Simulation summary

Mg2PdAu4 in I4/mmm was studied in DFT-r2SCAN, where its K_0 equals 113 GPa.